DFT results

At the r2SCAN level, orthorhombic CaMg4Au (space group Pmma) shows a Ca 3d projected DOS at the Fermi level (states/eV per Ca atom) of 0.59 and an Au 5d projected DOS at the Fermi level (states/eV per Au atom) of 0.035.
According to r2SCAN+rVV10, tetragonal BaMgSb2 (space group I4/mmm) has a mean Bader basin volume V_Bader of Ba of 29.0 Å³, a mean Bader basin volume V_Bader of Mg of 7.3 Å³ and a mean Bader basin volume V_Bader of Sb of 45.9 Å³.
According to HSE06, tetragonal Ba2UF8 (space group I4/mmm) has a computed E_g (direct) of 3.53 eV.
At the HSE06 level, Cs2RbAuC4N4 (space group Cc) (remark: doubtful) shows a hole eff. mass (directional harmonic avg.) of 8.592 m0.
According to HSE06, tetragonal Cs2CuAuCl2Br4 (space group I4/mmm) (-2% [100] uniaxial strain) has an average electron effective mass of 0.51 m0.
At the r2SCAN+rVV10 level, monoclinic PdInBi3 (space group C2/m) shows a principal EFG component V_zz at the Pd site of 0.70 ×10²¹ V/m², an asymmetry parameter of the electric field gradient at Pd of 0.44, a magnitude of the Pd quadrupole coupling constant of 11.1 MHz, a max. NQR freq. (Pd) of 3.23 MHz, a principal EFG component V_zz at the In site of 15.6 ×10²¹ V/m² and an asymmetry parameter of the electric field gradient at In of 0.37.
At the r2SCAN level, rhombohedral Pd3Te2(11-20) (space group R32) (Pd termination above 2 Pd) shows a work function φ of 4.55 eV.
According to r2SCAN, cubic Zr6SnBi (space group Pm-3) has a computed bandgap of 0.00 eV.
According to MACE-MPA-0 (machine-learned potential), tetragonal Zr2VMnGe2 (space group P-4m2) has a ΔH_f of -0.63 eV per atom.
According to r2SCAN+rVV10, orthorhombic BaSrZnAs2 (space group Cmc21) has an average Ba Bader charge of 1.32 e, an average Sr Bader charge of 1.38 e, an average Zn Bader charge of 0.34 e and an average As Bader charge of -1.52 e.
At the r2SCAN+rVV10 level, triclinic AuSeO3 (space group P-1) (at a temperature of 300 K) shows a phonon frequency at which cumulative κ_lat reaches 50% of the total of 43 cm-1 and a phonon frequency at which cumulative κ_lat reaches 90% of the total of 175 cm-1.
At the r2SCAN level, La3Rh7Ir2 (space group R-3m) shows a density of states at the Fermi level of 1.02 per eV per atom.
At the r2SCAN level, monoclinic Ca2Pd6Bi (space group C2/m) shows a magnitude of the Bi quadrupole coupling constant of 277 MHz and a max. NQR freq. (Bi) of 45.5 MHz.
At the r2SCAN level, orthorhombic LiCrZrS4 (space group Imma) shows an electron DOS mass m_de of 0.83 m0, a conduction band effective density of states N_c at 300 K of 1.9e+19 cm^-3, a ΔE to next CB (same spin) of 0.06 eV, a m_h* of 2.3 m0, a density-of-states mass m_d* for holes of 6.4 m0 and a N_V (300 K) of 4e+20 cm^-3.
At the r2SCAN+rVV10 level, tetragonal MgMnGa4Se8(102) (space group P-4) (MnGa2Se3 termination above Se and, on the other side, Se termination above MgGa2Se3) shows an average surface energy of the two slab faces of 0.66 J/m^2, an occupied surface-state energy relative to the VBM of 0.58 eV and a tensile surface stress averaged over both faces and all in-plane directions of 0.1 N/m.
At the r2SCAN level, the (11-20) surface of LiAu3Ga3 (space group R-3) shows a work function φ of 3.70 eV.
At the r2SCAN with HSE06 band edges level, a Zn-on-In antisite defect in monoclinic Cu2ZnIn2S5 (space group Cm) (at (0.8, 0, 0.82) on Wyckoff site 2a, growth optimized to form this defect) shows a defect formation energy of the 0 charge state for E_F at the valence band edge of 0.38 eV and a defect formation energy of the -1 charge state for E_F at the valence band edge of 0.46 eV.
According to HSE06+D3, NaInP2Se3S3 (space group P1) (remark: without LO-TO splitting) has a highest Γ-point phonon frequency of 575 cm-1.
At the SevenNet-0 (machine-learned potential) level, a N-on-O substitution (3-fold site) in monoclinic CaPt2AuO6 (space group C2/m) (1 out of 18) shows a substitution energy E_sub of 3.01 eV.
At the PBEsol level, orthorhombic Al3BP4 (space group Pmm2) shows a lowest optical phonon frequency at Γ (imaginary shown as negative) of 113.6 cm-1.
At the HSE06 level, tetragonal Mg4Ru2CuAg (space group P4/mmm) (2/2 superlattice) shows an average volume per atom of 15.5 Å³ per atom.
According to HSE06, cubic SrTiO3 (space group Pm-3m) (sheared by +4.5% between the [001] and [110] axes) (remark: doubtful: two programs disagree under PBEsol) has a power reflection coefficient at 589 nm of 14.47 % and a k at 193 nm of 1.538.
According to r2SCAN, Ca substituting for Mg (site 2 of 2) in Mg2ZrFeRh4 (space group P4/mmm) (1 in 8) has a unit-cell edge length a of 4.413 angstrom, a unit-cell parameter c of 6.256 angstrom, a mean dopant–neighbour distance over the 8 closest atoms of 2.802 angstrom and a ΔV/V (per-atom volumes) of 1.740 %.
At the LDA level, orthorhombic HfTa5W6(001) (space group Immm) (20.5 Å thick layer) (remark: doubtful: it includes the strain energy of another functional's geometry) shows an E_surf of 3.41 J/m^2.